We ran r2SCAN meta-GGA on Mg<sub>4</sub>PI<sub>5</sub> (space group P2<sub>1</sub>/m, monoclinic) and found that its ΔH<sub>f</sub> is -1.1 eV per atom. When Tl<sub>3</sub>PS<sub>4</sub> (space group Pnma, orthorhombic) is calculated with BEEF-vdW, the ΔH<sub>f</sub> is -0.5 eV per atom. When TaCrPt6 (space group P-6m2) is calculated with DFT-LDA (remark: doubtful: it includes the strain energy of another functional's geometry), the ΔH<sub>f</sub> is -0.4 eV per atom. When LuNbSe4 (space group C2/c) is calculated with HSE06 hybrid DFT, the ΔH<sub>f</sub> is -1.2 eV per atom. We ran PET-OMAD-S (machine-learned potential) on Hf<sub>2</sub>AuCu (space group P4/mmm, tetragonal) and found that its ΔH<sub>f</sub> is -0.3 eV per atom. We ran r2SCAN meta-GGA on CaRhZn (space group Imma) and found that its ΔH<sub>f</sub> is -0.5 eV per atom. When a random alloy of Zn0.978Ca0.022Se (space group F-43m) is calculated with r2SCAN meta-GGA, the ΔH<sub>f</sub> is -0.9 eV per atom. We ran r²SCAN+rVV10 on Sr<sub>8</sub>BiSb<sub>5</sub> (space group I-4, tetragonal) and found that its ΔH<sub>f</sub> is -1.2 eV per atom. We ran r²SCAN+rVV10 on RbHg2Cl5 (space group P21/m) and found that its ΔH<sub>f</sub> is -1.2 eV per atom. When Tl6MnTaS8 (space group P-43m) is calculated with r²SCAN+rVV10, the ΔH<sub>f</sub> is -0.6 eV per atom. When CsPbVI<sub>6</sub> (space group P1, triclinic) is calculated with r²SCAN+U+rVV10, the ΔH<sub>f</sub> is -0.9 eV per atom. In the lab, SiC (cubic, beta, F-43m) shows a formation enthalpy of -65.3 kJ/mol (298.15 K). When SiC (space group P6<sub>3</sub>, hexagonal) is calculated with HSEsol, the ΔH<sub>f</sub> is -0.3 eV per atom. We ran DFT-LDA on In<sub>3</sub>GaBNP<sub>4</sub> (space group Cm, monoclinic) (remark: doubtful: it includes the strain energy of another functional's geometry) and found that its ΔH<sub>f</sub> is -0.1 eV per atom. We ran r²SCAN+rVV10 on RhTh<sub>2</sub>I<sub>2</sub> (space group C2/m, monoclinic) and found that its ΔH<sub>f</sub> is -1.2 eV per atom. We ran DFT (PBEsol) on Fe<sub>7</sub>Ge (space group Fm-3m, cubic) and found that its ΔH<sub>f</sub> is 0.0 eV per atom. We ran DFT-LDA on Hf<sub>4</sub>InC<sub>2</sub>Sb (space group P-6m2, hexagonal) and found that its ΔH<sub>f</sub> is -0.8 eV per atom. We ran r2SCAN meta-GGA on LaTa<sub>7</sub>O<sub>19</sub> (space group P-6c2, hexagonal) and found that its ΔH<sub>f</sub> is -3.2 eV per atom. When B19′ TiPd is calculated with DFT (PBEsol), the ΔH<sub>f</sub> is -0.6 eV per atom. We ran r2SCAN meta-GGA on ordered Cs<sub>0.5</sub>K<sub>0.5</sub>ClF (space group I4mm, tetragonal) and found that its ΔH<sub>f</sub> is -2.0 eV per atom. We ran DFT (PBEsol) on Cu2HfSSe2 (space group C2/m) and found that its ΔH<sub>f</sub> is -0.8 eV per atom. When Au<sub>2</sub>HfAl (space group Fm-3m, cubic) is calculated with BEEF-vdW, with its ensemble's spread, the ΔH<sub>f</sub> is -0.4 eV per atom. When TiVB<sub>4</sub> (space group P6/mmm, hexagonal) is calculated with r2SCAN meta-GGA, the ΔH<sub>f</sub> is -0.9 eV per atom. We ran r2SCAN meta-GGA on NaNiO2 (space group C2/c) and found that its ΔH<sub>f</sub> is -1.4 eV per atom. We ran r²SCAN+U on CaTiW(PO<sub>4</sub>)<sub>3</sub> (space group Cc, monoclinic) and found that its ΔH<sub>f</sub> is -2.7 eV per atom.